When gamma-TiCu(001) surface [P4/nmm] is calculated with DFT-r2SCAN, the chlorine adsorption energy calculated with the r²SCAN functional is -1.822 eV.